DFT results

compound	space group	method	remark	result
NbPd$_{12}$Au$_3$	P4/mmm	r2SCAN	-	states at Fermi level with spin-orbit coupling 0.85 per eV per atom
interface of β-Al$_{0.75}$In$_{0.25}$GaO$_3$ with β-Al$_{0.75}$Ga$_{1.25}$O$_3$ on a ($\bar{2}$01) β-Al$_{0.75}$In$_{0.25}$GaO$_3$ substrate	-	a dielectric-dependent hybrid + spin-orbit coupling	this method failed a lab check: barrier for holes	hole barrier from the first layer into the second 0.157 eV
MoP$_2$	Cmc2$_1$	r2SCAN	-	formation energy -0.6 eV/atom
Mg$_2$Ni$_3$O$_8$	P6$_3$mc	r2SCAN+U shifted to the HSE06 gap	-	theoretical onset above band gap 0.23 eV; onset of direct absorption at 10 per μm 2.59 eV; direct absorption at 589 nm 0.00 per μm; efficiency of an ideal solar cell 0.5 μm thick by direct absorption 14.6 %